Computed values

amorphous Si0.7Ca0.3O1.7 on GaN / dielectric-dependent PBE0 (remark: a learned potential made the glass) / calculated insulator band gap: 8.22 eV
amorphous SiO$_{0.8}$N$_{0.8}$–GaP interface / dielectric-dependent PBE0 (remark: a learned potential made the glass; this method failed its lab check) / calculated insulator band gap: 6.428 eV
amorphous Be$_{0.9}$Zr$_{0.1}$O$_{1.1}$–GaN interface / dielectric-dependent PBE0 (remark: a learned potential made the glass) / calculated insulator band gap: 7.608 eV
amorphous Sr$_{0.9}$Mg$_{0.1}$O–GaN interface / dielectric-dependent PBE0 (remark: a learned potential made the glass) / calculated insulator band gap: 4.313 eV